When TiAsTe [Immm, No. 71] is calculated with r2SCAN, the E_hull is 14 meV per atom, the atomization energy per atom is 4.03 eV/atom, the total DOS at the Fermi energy is 0.12 per eV per atom, the γ_band is 0.81 mJ/(mol K²), the D_calc is 6.83 g/cc and the spin-orbit-corrected formation energy per atom is -0.753 eV/atom.
When In₄SbSe₃ [I4/mmm, No. 139] is calculated with r²SCAN+rVV10, the E_hull is 63 meV per atom, the atomization energy per atom is 3.16 eV/atom, the total DOS at the Fermi energy is 0.34 per eV per atom, the γ_band is 6.40 mJ/(mol K²), the D_calc is 6.69 g/cc and the spin-orbit-corrected formation energy per atom is -0.475 eV/atom.
When Y₃In₃HfSe₈ [R3̄m, No. 166] is calculated with r²SCAN+rVV10, the lattice vibrational entropy at 50 K is 111 J/(mol K), the lattice vibrational entropy at 100 K is 274 J/(mol K), the lattice vibrational entropy at 200 K is 499 J/(mol K), the lattice vibrational entropy at 298 K is 642 J/(mol K), the lattice vibrational entropy at 600 K is 898 J/(mol K) and the lattice vibrational entropy at 1000 K is 1089 J/(mol K).
We ran r2SCAN on Ga2Si2O7 [P21/c] and found that its lattice vibrational entropy at 50 K is 8 J/(mol K), its lattice vibrational entropy at 100 K is 34 J/(mol K), its lattice vibrational entropy at 200 K is 102 J/(mol K), its lattice vibrational entropy at 298 K is 165 J/(mol K), its lattice vibrational entropy at 600 K is 312 J/(mol K) and its lattice vibrational entropy at 1000 K is 441 J/(mol K).
When FeNiPt [Amm2] is calculated with r2SCAN, the E_hull is 36 meV per atom, the atomization energy per atom is 5.24 eV/atom, the total DOS at the Fermi energy is 0.59 per eV per atom, the γ_band is 4.20 mJ/(mol K²), the D_calc is 13.36 g/cc and the spin-orbit-corrected formation energy per atom is -0.231 eV/atom.
When tetragonal mercuric oxide (HgO) is calculated with r2SCAN, the E_hull is 163 meV per atom, the atomization energy per atom is 1.89 eV/atom, the total DOS at the Fermi energy is 0.22 per eV per atom, the γ_band is 1.04 mJ/(mol K²), the D_calc is 12.54 g/cc and the spin-orbit-corrected formation energy per atom is -0.223 eV/atom. In experiments on HgO (orthorhombic, Pnma), the density is 11.23 g/cm³. In experiments on HgO (red, Pnma), the formation enthalpy is -90.8 kJ/mol (298.15 K). In experiments on HgO (rhombic, Pnma), the cohesive energy is 2.0619 eV per atom (0 K).
We ran r2SCAN on Ba₅Pt₂Ag [I4/mcm, No. 140] and found that its E_hull is 44 meV per atom, its atomization energy per atom is 3.62 eV/atom, its total DOS at the Fermi energy is 0.64 per eV per atom, its γ_band is 12.08 mJ/(mol K²), its D_calc is 6.68 g/cc and its spin-orbit-corrected formation energy per atom is -0.536 eV/atom.
We ran r2SCAN on La₂RhZn₇ [P4̄m2, No. 115] and found that its E_hull is 64 meV per atom, its atomization energy per atom is 2.76 eV/atom, its total DOS at the Fermi energy is 0.57 per eV per atom, its γ_band is 13.4 mJ/(mol K²) and its D_calc is 7.29 g/cc.
When Pt₅SnSb [P4/mmm, No. 123] is calculated with r2SCAN, the E_hull is 29 meV per atom, the atomization energy per atom is 5.23 eV/atom, the total DOS at the Fermi energy is 0.42 per eV per atom, the γ_band is 6.86 mJ/(mol K²), the D_calc is 16.4 g/cc and the spin-orbit-corrected formation energy per atom is -0.288 eV/atom.
We ran PBEsol+DMFT on LiNi₄Sb₂ [R3̄m, No. 166] and found that its Sommerfeld coefficient γ is 17.262 mJ/(mol K²).
We ran PBEsol+DMFT on RuIrGa₂ [P4/mmm, No. 123] and found that its Sommerfeld coefficient γ is 2.848 mJ/(mol K²).
We ran r²SCAN+rVV10 on francisite-type BiCu₃O₂(SeO₃)₂I and found that its C_v(50 K) is 82 J/(mol K), its C_v(100 K) is 158 J/(mol K), its C_v(200 K) is 249 J/(mol K), its C_v(298 K) is 298 J/(mol K), its C_v(600 K) is 350 J/(mol K) and its C_v(1000 K) is 364 J/(mol K).
We ran PBEsol+DMFT on Au₂AgNiIn₂ [C2, No. 5] and found that its Sommerfeld coefficient γ is 8.550 mJ/(mol K²).
When MgMnGe₂O₆ [C2/c, No. 15] is calculated with r²SCAN+U, the C_v(50 K) is 20 J/(mol K), the C_v(100 K) is 70 J/(mol K), the C_v(200 K) is 143 J/(mol K), the C_v(298 K) is 183 J/(mol K), the C_v(600 K) is 228 J/(mol K) and the C_v(1000 K) is 241 J/(mol K).
When TaNbSe₃ [P2₁/m, No. 11] is calculated with r2SCAN, the E_hull is 24 meV per atom, the atomization energy per atom is 5.33 eV/atom, the total DOS at the Fermi energy is 0.32 per eV per atom, the γ_band is 3.75 mJ/(mol K²), the D_calc is 8.24 g/cc and the spin-orbit-corrected formation energy per atom is -0.935 eV/atom.
When NbGaAl [Cmcm, No. 63] is calculated with r2SCAN, the E_hull is 74 meV per atom, the atomization energy per atom is 4.66 eV/atom, the total DOS at the Fermi energy is 0.32 per eV per atom, the γ_band is 2.28 mJ/(mol K²) and the D_calc is 6.47 g/cc.
When Rb₃BS₃ [P2₁/c, No. 14] is calculated with r²SCAN+rVV10, the lattice vibrational entropy at 50 K is 50.4 J/(mol K), the lattice vibrational entropy at 100 K is 116.9 J/(mol K), the lattice vibrational entropy at 200 K is 205.1 J/(mol K), the lattice vibrational entropy at 298 K is 263.9 J/(mol K), the lattice vibrational entropy at 600 K is 377.3 J/(mol K) and the lattice vibrational entropy at 1000 K is 464.1 J/(mol K).
When ordered Hf₀.₅Ti₀.₅In₀.₅Al₀.₅ [I4/mmm, No. 139] is calculated with PBEsol+DMFT, the Sommerfeld coefficient γ is 3.778 mJ/(mol K²).
When Li4PdPtH4 [P4/mmm] is calculated with r2SCAN, the E_hull is 1 meV per atom, the atomization energy per atom is 3.05 eV/atom, the total DOS at the Fermi energy is 0.08 per eV per atom, the γ_band is 2.0 mJ/(mol K²), the D_calc is 5.64 g/cc and the spin-orbit-corrected formation energy per atom is -0.497 eV/atom.
We ran r²SCAN+rVV10, harmonic, at constant volume on Rb₂HgP [R3̄m, No. 166] and found that its harmonic heat capacity C_V at 298 K (r2SCAN) is 97.2 J/(mol K).
We ran PBEsol+DMFT on NbInS₂(112̄0) surface [P6̄m2, No. 187] (film 6.6 angstroms in thickness) and found that its Sommerfeld coefficient γ is 4.520 mJ/(mol K²).
When Zr₂Au₃Ga [Pmm2, No. 25] is calculated with r2SCAN, the E_hull is 54 meV per atom, the atomization energy per atom is 4.69 eV/atom, the total DOS at the Fermi energy is 0.54 per eV per atom, the γ_band is 7.62 mJ/(mol K²), the D_calc is 12.71 g/cc and the spin-orbit-corrected formation energy per atom is -0.639 eV/atom.
When Mn₃Pd₁₂As [P4/mmm, No. 123] is calculated with r2SCAN, the E_hull is 57 meV per atom, the atomization energy per atom is 4.18 eV/atom, the total DOS at the Fermi energy is 0.64 per eV per atom, the γ_band is 24.2 mJ/(mol K²) and the D_calc is 10.57 g/cc.
When Fe₂NiB [I4̄, No. 82] is calculated with r2SCAN, the E_hull is 61 meV per atom, the atomization energy per atom is 5.20 eV/atom, the total DOS at the Fermi energy is 0.60 per eV per atom, the γ_band is 5.60 mJ/(mol K²) and the D_calc is 7.79 g/cc.